1. monoclinic ErHP<sub>4</sub>O<sub>12</sub> in No. 14: r2SCAN meta-GGA (remark: 4f levels left out) E<sub>hull</sub> 0.0 meV atom⁻¹, D<sub>calc</sub> 3.54 g cm⁻³
2. triclinic C<sub>12</sub>H<sub>12</sub>O<sub>3</sub>S in No. 2: r²SCAN+rVV10 E<sub>hull</sub> 165 meV atom⁻¹, cohesive energy per atom 4.97 eV/atom, D<sub>calc</sub> 1.46 g cm⁻³
3. tetragonal GeSe in No. 87: r²SCAN+rVV10 E<sub>hull</sub> 135 meV atom⁻¹, cohesive energy per atom 3.49 eV/atom, D<sub>calc</sub> 4.50 g cm⁻³ [expt.: GeSe (Pnma): cohesive energy 642 kJ/mol (heats of formation), density 5.6 g/cm³]
4. orthorhombic FrSiH<sub>3</sub> in No. 62: r2SCAN meta-GGA E<sub>hull</sub> 19 meV atom⁻¹, D<sub>calc</sub> 3.78 g cm⁻³, formation enthalpy with spin-orbit coupling -0.179 eV/atom